orthorhombic Mn2Rh [Cmcm]
functional: r²SCAN
energy above hull: 0.0 meV/atom
cohesive energy: 4.36 eV/atom
states at Fermi level: 0.45 per eV per atom
unenhanced Sommerfeld coefficient: 3.18 mJ/(mol K²)
density: 8.45 g/cm³

orthorhombic LaYMg14 [Amm2]
functional: r²SCAN
energy above hull: 99 meV/atom
cohesive energy: 1.98 eV/atom
states at Fermi level: 0.53 per eV per atom
unenhanced Sommerfeld coefficient: 20.2 mJ/(mol K²)
density: 2.39 g/cm³

monoclinic Y2NiPt [P21/m]
functional: r²SCAN
energy above hull: 15 meV/atom
cohesive energy: 5.49 eV/atom
states at Fermi level: 0.66 per eV per atom
unenhanced Sommerfeld coefficient: 6.28 mJ/(mol K²)
density: 8.45 g/cm³
formation energy with spin-orbit coupling: -0.835 eV/atom

rhombohedral Mn3Nb(PO4)6 [R3]
functional: r2SCAN+U
energy above hull: 44 meV/atom
states at Fermi level: 0.36 per eV per atom
unenhanced Sommerfeld coefficient: 28.9 mJ/(mol K²)
density: 3.25 g/cm³

rhombohedral Ba4LaMn3O12 [R-3m]
functional: r2SCAN+U
energy above hull: 45 meV/atom
states at Fermi level: 0.50 per eV per atom
unenhanced Sommerfeld coefficient: 23.6 mJ/(mol K²)
density: 5.95 g/cm³

tetragonal Zr2VPdN [P4/mmm]
functional: r²SCAN
energy above hull: 37 meV/atom
cohesive energy: 6.01 eV/atom
states at Fermi level: 0.32 per eV per atom
unenhanced Sommerfeld coefficient: 3.75 mJ/(mol K²)
density: 7.48 g/cm³

orthorhombic NiRhSn2 [Pnnm]
functional: r²SCAN
energy above hull: 20 meV/atom
cohesive energy: 4.49 eV/atom
states at Fermi level: 0.44 per eV per atom
unenhanced Sommerfeld coefficient: 4.12 mJ/(mol K²)
density: 9.11 g/cm³
formation energy with spin-orbit coupling: -0.336 eV/atom

pyrite-type SiP2 [Pa-3]
functional: r²SCAN
energy above hull: 14 meV/atom
cohesive energy: 3.96 eV/atom
states at Fermi level: 0.12 per eV per atom
unenhanced Sommerfeld coefficient: 0.84 mJ/(mol K²)
density: 3.19 g/cm³